{"formula": "C23H22BrN3O3", "sg": "P1", "xc": "r2SCAN+rVV10", "distance to the next valence band [eV]": 0.31}
{"formula": "(C10H10N2)(C4O4)", "sg": "P-1", "xc": "r2SCAN+rVV10", "distance to the next valence band [eV]": 0.49}
{"formula": "K2 Nb5 O15 Y1", "sg": "Cmmm", "xc": "r2SCAN", "distance to the next valence band [eV]": 0.01}
{"formula": "C6H6AgNO3S", "sg": "P2_1/c", "xc": "r2SCAN+rVV10", "distance to the next valence band [eV]": 0.00}
{"formula": "Ge1 O5 Pb1 Zr1", "sg": "C2/c", "xc": "r2SCAN", "distance to the next valence band [eV]": 0.70}
{"formula": "F7 Sr1 Ta1", "sg": "P2_1/m", "xc": "r2SCAN", "distance to the next valence band [eV]": 0.02}
{"formula": "KLiWO4 (lithium potassium tungstate)", "sg": "Cc", "xc": "r2SCAN", "distance to the next valence band [eV]": 0.01}
{"formula": "B2 K3 O6 Y1", "sg": "P-3m1", "xc": "r2SCAN", "distance to the next valence band [eV]": 0.20}
{"formula": "In1 Sb1 Te3", "sg": "R3m", "xc": "r2SCAN+rVV10", "distance to the next valence band [eV]": 0.62}
{"formula": "Br4 Hg1 Li2", "sg": "I-4", "xc": "r2SCAN+rVV10", "distance to the next valence band [eV]": 0.00}
{"formula": "Cl6 Cs1 Li1 Zr1", "sg": "P-31c", "xc": "r2SCAN+rVV10", "distance to the next valence band [eV]": 0.00}
{"formula": "Hf2 S7 Sb2", "sg": "Imm2", "xc": "r2SCAN+rVV10", "distance to the next valence band [eV]": 0.08}
{"formula": "Cs3DyF6", "sg": "C2/m", "xc": "r2SCAN", "distance to the next valence band [eV]": 0.00}
{"formula": "Pb4Zr2Sb2O13", "sg": "Imm2", "xc": "r2SCAN", "distance to the next valence band [eV]": 0.05}